The (11$\bar{2}$0) surface of trigonal lanthanum copper indium oxide LaCu$_2$InO$_4$ (P$\bar{3}$m1, trigonal) (t$_{film}$ = 9.0 Å) was studied in HSE12s+SOC, where its VBM depth below vacuum equals 4.79 eV.

Within r2SCAN+rVV10, the (112) surface of tetragonal ordered InAs$_{0.5}$P$_{0.5}$ (P$\bar{4}$m2, tetragonal) is found to have a VBM depth below vacuum of 5.24 eV.

The (10-1) surface of TaS4 (C2/c) (ending in S over 2 S and S, from the bulk band edges) was studied in r2SCAN+rVV10, where its VBM depth below vacuum equals 4.58 eV.

The (010) surface of monoclinic sodium bismuth oxide Na$_3$BiO$_4$ (P2/c, monoclinic) (t$_{film}$ = 13.4 Å) was studied in HSE06@PBE, where its VBM depth below vacuum equals 6.10 eV.

The (001) surface of orthorhombic barium magnesium oxide BaMg$_2$O$_3$ (Immm, orthorhombic) (top layer BaO, then Mg, from the bulk band edges) was studied in HSE06, where its VBM depth below vacuum equals 4.03 eV.

Within r2SCAN+U+rVV10, the (001) surface of NaMo6Cl13 (P-1) (ending in Cl over Na, from the bulk band edges) is found to have a VBM depth below vacuum of 6.52 eV.

Within HSE06, the (110) surface of SnVO4 (Cmmm) (ending in O over Sn, from the bulk band edges) is found to have a VBM depth below vacuum of 8.69 eV.

Within r2SCAN, the (110) surface of monoclinic Cs$_2$GaNaOS$_2$ (P2$_1$/c, monoclinic) is found to have a VBM depth below vacuum of 4.02 eV.

A 2D sheet of SnS$_2$ (tin(IV) sulfide) was studied in rev-vdW-DF2, where its VBM depth below vacuum equals 7.19 eV.

Within r2SCAN, the (10$\bar{2}$) surface of monoclinic magnesium mercury zinc selenide Mg$_2$HgZn$_2$Se$_5$ (C2, monoclinic) is found to have a VBM depth below vacuum of 6.09 eV.

The (010) surface of InPO4·2H2O (P21/c) (ending in H (out of OH2) over half a plane of O, OH (out of OH2) and PO, from the bulk band edges) was studied in r2SCAN, where its VBM depth below vacuum equals 7.82 eV.

The (001) surface of orthorhombic Rb$_2$CrO$_4$ (rubidium chromate) (Pnma, orthorhombic) (top layer Rb, then 2 O, from the bulk band edges) was studied in r2SCAN, where its VBM depth below vacuum equals 5.63 eV.

The (0001) surface of SrCa2Bi2 (P-3m1) (ending in Ca over Bi, from the bulk band edges) was studied in r2SCAN+rVV10, where its VBM depth below vacuum equals 3.15 eV.

The (10$\bar{1}$0) surface of trigonal Na$_6$OTe$_2$ (P$\bar{3}$m1, trigonal) (t$_{film}$ = 5.9 Å) was studied in r2SCAN, where its VBM depth below vacuum equals 4.68 eV.

The (010) surface of orthorhombic zinc indium aluminum oxide ZnInAlO$_4$ (Cmcm, orthorhombic) (top layer 2 O, then Zn, from the bulk band edges) was studied in r2SCAN, where its VBM depth below vacuum equals 7.84 eV.

The (102) surface of monoclinic barium erbium chloride Ba$_2$ErCl$_7$ (P2$_1$/c, monoclinic) (top layer 2 Cl, then Cl, from the bulk band edges) was studied in r2SCAN+rVV10 (remark: 4f levels left out), where its VBM depth below vacuum equals 7.66 eV.

Within HSE06, the (001) surface of monoclinic Ba$_5$O$_{11}$Ru$_2$ (C2/c, monoclinic) (top layer half a layer of O, then Ba and O, from the bulk band edges) is found to have a VBM depth below vacuum of 3.89 eV.

The (001) surface of Cs2S2O5 (P21/m) was studied in r2SCAN+rVV10, where its VBM depth below vacuum equals 4.64 eV.

The (001) surface of triclinic Cu$_2$Se (cuprous selenide) (P$\bar{1}$, triclinic) was studied in r2SCAN, where its VBM depth below vacuum equals 4.51 eV.

Within HSE06, the (110) surface of tetragonal barium zirconium titanium oxide Ba$_4$Zr$_3$TiO$_{12}$ (I4mm, tetragonal) (top layer half a layer of O, then Ba$_2$Zr$_2$O$_2$, from the bulk band edges) is found to have a VBM depth below vacuum of 6.96 eV.

The (0001) surface of CsNdO2 (P63/mmc) (ending in half a plane of Cs over O, from the bulk band edges) was studied in HSE06 (remark: 4f levels left out), where its VBM depth below vacuum equals 2.78 eV.

Within HSE06, the (100) surface of orthorhombic As$_5$B$_4$Ga (Imm2, orthorhombic) (t$_{film}$ = 5.2 Å) is found to have a VBM depth below vacuum of 5.77 eV.

The (11-20) surface of LiLuTe2 (P-3m1) (4.2 Å film) was studied in r2SCAN, where its VBM depth below vacuum equals 5.95 eV.

The (101) surface of orthorhombic rubidium chromium fluoride Rb$_2$CrF$_5$ (Pnma, orthorhombic) (top layer Rb, then 2 F, from the bulk band edges) was studied in r2SCAN+U, where its VBM depth below vacuum equals 5.60 eV.

The (210) surface of cubic MgO (magnesia) (Fm$\bar{3}$m, cubic) (top layer half a layer of MgO, then MgO, from the bulk band edges) was studied in HSE06, where its VBM depth below vacuum equals 6.24 eV. In the lab, MgO (Fm-3m) shows a surface ionisation energy of 6.7 eV (MIES).

The (10$\bar{1}$) surface of triclinic Cs(C$_2$HO$_4$)(C$_2$H$_2$O$_4$)·2H$_2$O (P$\bar{1}$, triclinic) (top layer half a layer of H, then O, half a layer of H and Cs, from the bulk band edges) was studied in HSE06, where its VBM depth below vacuum equals 6.59 eV.

Within HISS, the (11$\bar{2}$0) surface of trigonal barium magnesium bismuth hydride BaMgBiH (P3m1, trigonal) (t$_{film}$ = 9.6 Å) is found to have a VBM depth below vacuum of 4.58 eV.

The (011) surface of orthorhombic ordered Sb$_2$Se$_{1.5}$S$_{1.5}$ (Pmc2$_1$, orthorhombic) (top layer S, then Se, from the bulk band edges) was studied in HSE06, where its VBM depth below vacuum equals 6.09 eV.

The (01$\bar{1}$2) surface of 3R-copper indium oxide (top layer O, then CuIn, from the bulk band edges) was studied in HSE06, where its VBM depth below vacuum equals 5.60 eV.

Within r2SCAN+SOC, the (010) surface of monoclinic Y-Cu-In compound Y$_4$CuIn (P2$_1$/m, monoclinic) (t$_{film}$ = 3.5 Å) is found to have a VBM depth below vacuum of 2.78 eV.

The (11$\bar{2}$0) surface of rhombohedral NbO$_6$PbTlZr (R3m, rhombohedral) was studied in r2SCAN, where its VBM depth below vacuum equals 5.70 eV.

Within HSE06, the (101) surface of scheelite-type potassium pertechnetate (top layer O, then O, Tc and O, from the bulk band edges) is found to have a VBM depth below vacuum of 9.80 eV.